Computed values

r2SCAN meta-GGA gives the (10-11) surface of LaIr3SiB (space group P-6m2) a surface energy of 1.5 J/m².
r2SCAN+rVV10 gives a (001)-oriented LiCa2ICl4 surface (space group No. 2) a surface energy of 0.1 J/m².
r2SCAN meta-GGA gives a (001)-oriented Cd11Zn4AlPTe15 surface (space group No. 8) a surface energy of 0.3 J/m².
r2SCAN meta-GGA predicts that a (110)-oriented CsTiSeS2 surface (space group No. 2) (13.7 Å thick film) (remark: doubtful: it includes the strain energy of another functional's geometry) has a surface energy of 0.6 J/m².